Calculated properties

compound; space group; method; result
TeSe2; R-3m; r2SCAN+rVV10; unit cell volume (hexagonal axes, 9 atoms) 252.3 Å³
aluminum orthotantalate; C2/m, #12; DFT (r2SCAN); "unit cell volume 282.6 Å³; number of atoms in the cell 24"
Cd2PbSnSeTe3; Pm, #6; DFT (r2SCAN); "unit cell volume 275.5 Å³; number of formula units Z 1"
ordered W0.5Mo0.5Te2; P-3m1, #164; rev-vdW-DF2; unit cell volume (12 atoms) 304.9 Å³
Li3Hg2In3Se3S5; P1; DFT (r2SCAN); "unit cell volume (Z = 1) 397.4 Å³; volume per atom 24.84 Å³"
molybdenum(III) bromide; Pmmn, #59; vdW-DF-cx; "unit cell volume 451.7 Å³; number of atoms in the cell 16"
InHg2AgS4; Cm, #8; DFT-LDA; "unit cell volume 384.2 Å³; number of formula units Z 2"
Ta2VTiC4; P2/m, #10; r2SCAN+D3(BJ)+SOC; "unit cell volume 81.91 Å³; number of atoms in the cell 8"
ordered BeSn0.5Ge0.5P0.5As1.5; P1, #1; DFT (PBEsol); "unit cell volume 161.4 Å³; number of atoms in the cell 8"
Ti4GaC2Se; P-6m2; PET-MAD-S 1.6 (machine-learned potential); unit cell volume (Z = 1) 108.5 Å³
In15RuSb16; I-4m2, #119; r2SCAN+rVV10; "unit cell volume 2175 Å³; number of atoms in the cell 64; volume per atom 33.98 Å³"
ilmenite magnesium titanium trioxide; -; SevenNet-l3i5 (machine-learned potential); unit cell volume (hexagonal axes, Z = 6) 316.4 Å³